Sc2CuAu (space group Fm-3m), 197Au Mössbauer resonance
functional: r²SCAN
ΔEQ(Au): 0.00 mm/s